BCT-ZnO was studied in PET-OMAD-S (machine-learned potential), where its unit cell volume equals 98.79 Å³ and its number of atoms in the cell equals 8.